crystal; space group; theory; result
Sc6InBi; P4/mmm; DFT (r2SCAN); "electrons per atom (filled shells, Sc 3d) 1.9; band centre from the Fermi level (filled shells, Sc 3d) -1.20 eV; electrons per atom (filled shells, In 5s) 1.2; band centre from the Fermi level (filled shells, In 5s) -5.93 eV; electrons per atom (filled shells, In 5p) 3.0; band centre from the Fermi level (filled shells, In 5p) -1.91 eV"
CuHf3Sb2Zr3; P-62m; DFT (r2SCAN); "electrons per atom (filled shells, Hf 5d) 3.2; band centre from the Fermi level (filled shells, Hf 5d) -1.77 eV; electrons per atom (filled shells, Zr 4d) 3.2; band centre from the Fermi level (filled shells, Zr 4d) -1.67 eV; electrons per atom (filled shells, Cu 3d) 9.5; band centre from the Fermi level (filled shells, Cu 3d) -3.78 eV"
Ta2Te6Zr; C2/m; r2SCAN+rVV10; "electrons per atom (filled shells, Zr 4d) 3.0; band centre from the Fermi level (filled shells, Zr 4d) -2.86 eV; electrons per atom (filled shells, Ta 5d) 4.0; band centre from the Fermi level (filled shells, Ta 5d) -2.87 eV; electrons per atom (filled shells, Te 5s) 1.8; band centre from the Fermi level (filled shells, Te 5s) -11.56 eV"
MoSe2Te6W3; P-6m2; r2SCAN+rVV10; "electrons per atom (filled shells, W 5d) 5.2; band centre from the valence band top (filled shells, W 5d) -2.49 eV; electrons per atom (filled shells, Mo 4d) 5.2; band centre from the valence band top (filled shells, Mo 4d) -3.27 eV; electrons per atom (filled shells, Te 5s) 1.8; band centre from the valence band top (filled shells, Te 5s) -11.45 eV"